First-principles data

We ran hybrid DFT (HSE06) on Mg2NbO2F3 (Pmn2_1) and found that its calculated min. direct gap is 2.42 eV. We ran hybrid DFT (HSE06) on pyrite-type cadmium peroxide and found that its calculated min. direct gap is 3.20 eV. When K3AmSi2O7 (Cmcm) is calculated with DFT (r2SCAN), the calculated min. direct gap is 0.65 eV and the calculated Eg (with SOC) is 0.48 eV. We ran hybrid DFT (HSE06) on Cs3AgO2 (Pnnm) and found that its calculated min. direct gap is 2.86 eV and its calculated Eg (with SOC) is 2.84 eV. We ran r2SCAN+rVV10 on ZnC2S2O6F6 (Zn(OTf)2) (R-3) and found that its calculated min. direct gap is 6.91 eV. When La2SeS2 (P-3m1) is calculated with hybrid DFT (HSE06), the calculated min. direct gap is 3.13 eV and the calculated Eg (with SOC) is 2.96 eV. We ran hybrid DFT (HSE06) on SrCu2SnSe4 (copper strontium tin selenide) (I222) and found that its calculated min. direct gap is 1.08 eV, its calculated Eg (with SOC) is 1.09 eV and its calculated lowest direct energy gap with spin–orbit effects is 1.09 eV. We ran hybrid DFT (HSE06) on Ti3GeO8 (P-4m2) and found that its calculated min. direct gap is 3.99 eV, its theoretical density is 4.29 g/cm^3 and its energy above the lowest-energy combination of other phases is 29 meV per atom. We ran DFT (r2SCAN) on Li2BeGeSe4 (I-4) and found that its calculated min. direct gap is 2.71 eV. When Cu(HSeO3)2·2H2O (P2_1/c) is calculated with hybrid DFT (HSE06), the calculated min. direct gap is 4.07 eV. We ran hybrid DFT (HSE06) on BaInP (Pnma) and found that its calculated min. direct gap is 0.69 eV and its calculated Eg (with SOC) is 0.40 eV. We ran hybrid DFT (HSE06) on ordered Mg0.5Hg0.25Zn0.25S (I-42m) and found that its calculated min. direct gap is 2.79 eV, its calculated Eg (with SOC) is 2.77 eV and its calculated lowest direct energy gap with spin–orbit effects is 2.77 eV.